orthorhombic YCoAl2 [Cmcm] | DFT-r2SCAN | plasma energy (a) 4.3 eV | plasma energy (b) 2.9 eV | plasma energy (c) 3.8 eV
rhombohedral Rb2Pt3PuO12 [R-3m] | DFT-HSE06 | computed band gap 0.00 eV
rhombohedral Na4Cu3FeO8 [R-3m] | r2SCAN+U | distance to the next valence band of its spin 0.00 eV
rhombohedral FeNi6 [R-3m] | MACE-MPA-0 (machine-learned potential) (remark: without LO-TO splitting) | highest zone-center phonon 282 cm-1
cubic Co2MoAl [Fm-3m] | DFT-r2SCAN | density 7.96 g/cm³ | cohesive energy 4.88 eV/atom | states at Fermi level 0.63 per eV per atom
monoclinic Zr2TiPd4As4 [Pm] | DFT-r2SCAN | elastic constant (C46) -1.0 GPa
tetragonal Cs2AgCdF6 [I4/mmm] | DFT-HSE06 | sizes of the largest moments within atomic spheres (Ag) 0.62 μB
Sr2RhTaO6 [I4/m] | r2SCAN + spin-orbit coupling (remark: The undoped crystal's own electrons and holes change the coefficient by 10 μV/K or more up to 10¹⁸ per cm³ at 900 K, and the second set's often at heavier doping and lower temperature too. Those values hang on the gap, and on giving electrons and holes the same relaxation time. r2SCAN usually makes a gap too narrow. HSE06 gives these bands a gap of 2.99 eV) | undoped Seebeck coefficient (900 K) -647 μV/K
monoclinic Y4Bi2TeSe [P2/m] | r2SCAN+rVV10 | bulk modulus 67 GPa
tetragonal Ag2FeCuP2O8 [P-4], +3% axial strain along [001] at fixed cross-section | DFT-HSE06 (remark: doubtful: it relaxed to a cell whose proportions differ from the given one's by over 8%) | magnetic moment 0.36 μB/atom
RbNbOBr4 [C2] | r2SCAN+rVV10 | highest phonon frequency 921 cm-1 | highest longitudinal phonon frequency at gamma 822 cm-1 | mean phonon frequency 164 cm-1 | Debye temperature of the mean phonon frequency 315 K | widest phonon gap 411 cm-1 | zero point energy 30.6 meV/atom
rhombohedral Sr2Ca(BO3)2 [R-3m] | DFT-r2SCAN | electron mass (in the ab plane) 0.68 m_e | electron mass (along c) 0.41 m_e
wurtzite AlN [P63mc], Ce on Al's site | DFT-HSE06 | zero phonon line (electron capture at charge +1) 3.03 eV | relaxation energy (electron capture at charge +1) 0.68 eV | mean phonon energy (electron capture at charge +1) 90 meV | lower bound on the Huang Rhys factor (electron capture at charge +1) 7.6 | classical barrier to nonradiative capture (electron capture at charge +1) 2.01 eV | emission peak if radiative (electron capture at charge +1) 2.35 eV
monoclinic ZrV(PO4)2 [C2/m] | r2SCAN+U | energy above hull 44 meV/atom | density 3.86 g/cm³
orthorhombic BaIrIn2 [Cmcm] | DFT-r2SCAN | field gradient Vzz (Ba) 10.0 ×10²¹ V/m² | field gradient's asymmetry (Ba) 0.87 | quadrupole coupling size (Ba) 57.1 MHz | highest NQR line (Ba) 31.9 MHz | field gradient Vzz (In) 11.3 ×10²¹ V/m² | field gradient's asymmetry (In) 0.01
orthorhombic AlBiTe [Cmc2_1] | DFT-PBEsol | density of states within about 0.2 eV of the Fermi level 0.212 states/eV per atom
rhombohedral CsMnF6 [R-3m], with the lattice vectors of CsReF6 | PBEsol+DMFT | largest lasting moment of a d shell in the paramagnet 2.826 μB | largest instantaneous moment of a d shell 3.057 μB
hexagonal Mg6RhSn2 [P-62m] | DFT-r2SCAN | formation energy -0.28 eV/atom
monoclinic Ba2Ag2CuZnF14 [C2/c] | DFT-r2SCAN | hole mass (at 4° from the normal to the bc plane) 32 m_e | hole mass (along b) 37 m_e
monoclinic Cs8In2O7 [P2_1/c] | DFT-r2SCAN | r2SCAN gap without the coupling 2.60 eV
CuSe3I [R-3m] | r2SCAN+rVV10 | shear modulus 14.2 GPa | Young's modulus 36.0 GPa | Poisson ratio 0.26 | density 5.26 g/cm³ | hydrostatic bulk modulus 22.7 GPa | universal anisotropy index 0.78
corundum-type vanadium trioxide, (01-12) facet, O-terminated, with V beneath | DFT-r2SCAN | tensile surface stress averaged over directions 0.4 N/m
tetragonal CrCo3 [I4/mmm], ε_biax = +1% in the (001) plane, all other strains zero | DFT-PBEsol (remark: doubtful) | magnetic moment 0.40 μB/atom
Pd8Sn2S [Immm] | DFT-r2SCAN | electrons per atom (filled shells, Pd 4d) 9.3 | band centre from the Fermi level (filled shells, Pd 4d) -3.02 eV | electrons per atom (filled shells, Sn 5s) 1.3 | band centre from the Fermi level (filled shells, Sn 5s) -8.28 eV | electrons per atom (filled shells, Sn 5p) 2.6 | band centre from the Fermi level (filled shells, Sn 5p) -4.12 eV